* C12H12Br2Cl2CuN2 (P-1): r2SCAN+rVV10 magnetic moment per atom 0.03 μ_B/atom
* HoPO4 (I41/amd): r2SCAN EFG Vzz (P) -0.89 ×10²¹ V/m², phosphorus electric field gradient (EFG) asymmetry parameter 0.00, EFG Vzz (O) 9.01 ×10²¹ V/m², oxygen electric field gradient (EFG) asymmetry parameter 0.14, size of the O NMR quadrupolar coupling CQ 5.58 MHz, frequency of the uppermost O NQR line 1.67 MHz
* monoclinic BiCaO3 (P2_1/c), V_Bi defect, site 2a at 0 0 0, in equilibrium with the phases into which the crystal would decompose: r2SCAN with HSE06 band edges (remark: further charges may be stable; The perfect crystal gains by a distortion that a defect or a carrier set off in another calculation, so it is probably unstable at 0 K, and these numbers are for the undistorted form) energy of formation for net charge +3 with the electron chemical potential at the VBM -0.70 eV, energy of formation for net charge +1 with the electron chemical potential at the VBM 0.66 eV, energy of formation for net charge -1 with the electron chemical potential at the VBM 1.87 eV
* triclinic GaMn2MgO6 (P1), at 600 K: r2SCAN+U phonon frequency below which 50% of the heat is carried 88 cm⁻¹, phonon frequency below which 90% of the heat is carried 244 cm⁻¹
* tetragonal Sn2Ru (I4/mcm): PBEsol+SOC maximum phonon energy 29 meV
* tetragonal CrGeO4 (I4_1md): N12 DOS within ~0.4 eV of EF 0.208 states/eV per atom, spin polarization near the Fermi level 99.26 %, maximum site-projected spin moment 1.989 μ_B
* I-42m Ag2BaGeS4(110) on P3121 Te(10-10): r2SCAN+rVV10 with HSE06 band edges valence band offset Ev(Ag2BaGeS4) − Ev(Te) 0.06 eV, conduction band offset Ec(Ag2BaGeS4) − Ec(Te) 1.27 eV
* orthorhombic Zr3Hf5N8O4 (Imm2): PBEsol (remark: doubtful: it relaxed to a cell whose proportions differ from the given one's by over 8%) polycrystalline P-wave velocity 5.802 km/s, transverse sound velocity vt of the polycrystalline aggregate 2.535 km/s, Debye temperature from elastic constants 329.7 K
* (0001)-oriented trigonal Cu3Pt5Li surface (P-3m1): r2SCAN electron work function 5.67 eV
* monoclinic scandium tantalate (C2/c): r2SCAN shifted to the HSE06 gap refractive index along the b axis at 589 nm 2.12, refractive index n at 59° from [100] (λ = 589 nm) 2.16, principal index of refraction at λ = 589 nm with vibration direction 17° from c 2.25
* tetragonal Zn4Rh5Mo (P4/mmm): r2SCAN (ρλ)_max (worst transport axis) 14.9 ×10⁻¹⁶ Ω m²
* MoNiPt4 (P2/c): r2SCAN volume 14.7 Å^3/atom
* NiAs-type TiAs (P63/mmc): r2SCAN Ti root mean square displacement (1D RMSD) at 298 K 0.075 Å, As root mean square displacement (1D RMSD) at 298 K 0.068 Å
* triclinic AuIn3O6 (P-1), at 2 GPa: HSE06 theoretical electronic band gap 2.64 eV
* RuCo2Ni2Si10 (R3m): SevenNet-l3i5 (machine-learned potential) volume 13.4 Å^3/atom
* PbH2CdO2Cl2 (P3m1): PBEsol min. optical phonon freq. at Γ (imag. as negative) 34.37 cm⁻¹, mean high-frequency relative permittivity 4.283, direction-averaged n(0) 2.070, double refraction (ne − no) -0.053